Simulation summary

* BiFe(BO3)2 (R-3): r²SCAN+U C11 315 GPa, C12 127 GPa, C13 112 GPa, C33 175 GPa, C44 63.9 GPa, C14 24.8 GPa
* PuAg3I2F6 (C2/m): r²SCAN+U E_hull 114 meV/atom, D_calc 5.90 g/cm^3